DFT results

Ba₂Nb₅O₉ [P4/mmm, No. 123] by PBEsol+DMFT at 600 K, paramagnetic -> correlation-induced mass enhancement calculated with DMFT 1.17, Sommerfeld parameter γ per f.u. in dynamical mean-field theory (DMFT) 9.4 mJ/(mol K²), instantaneous local moment (DFT+DMFT) 1.552 μB, long-time local moment from DMFT 0.17 μB, PM-state E_gap (DMFT) 0.0 eV